Calculated properties

Task: estimate the r²SCAN result for Hf$_{2}$N$_{2}$S in P6$_{3}$/mmc, #194.
Answer: C$_{V}$ at 50 K 17.5 J/(mol K), C$_{V}$ at 100 K 45.5 J/(mol K), C$_{V}$ at 200 K 79.0 J/(mol K), C$_{V}$ at 298 K 97.0 J/(mol K), C$_{V}$ at 600 K 116.0 J/(mol K) and C$_{V}$ at 1000 K 121.5 J/(mol K)

Task: estimate the r²SCAN result for RhSnY$_{2}$ in P2$_{1}$/m, #11.
Answer: hull distance 40 meV atom⁻¹, cohesive energy 5.09 eV per atom, DOS at E$_{F}$ 0.42 per eV per atom, bare linear specific-heat coefficient γ$_{b}$ 3.92 mJ/(mol K²), mass per unit volume 6.66 g/cm³ and SOC-corrected formation energy -0.857 eV per atom

Q: What does r2SCAN+rVV10 give for BaRh in R$\bar{3}$m, #166?
A: The hull distance is 11 meV atom⁻¹, the cohesive energy is 4.20 eV per atom, the DOS at E$_{F}$ is 1.09 per eV per atom, the bare linear specific-heat coefficient γ$_{b}$ is 5.12 mJ/(mol K²) and the mass per unit volume is 5.66 g/cm³.

Task: estimate the r²SCAN result for GeHfPd in P2$_{1}$/m, #11.
Answer: hull distance 0.0 meV atom⁻¹, cohesive energy 5.64 eV per atom, DOS at E$_{F}$ 0.21 per eV per atom, bare linear specific-heat coefficient γ$_{b}$ 1.50 mJ/(mol K²), mass per unit volume 11.8 g/cm³ and SOC-corrected formation energy -0.853 eV per atom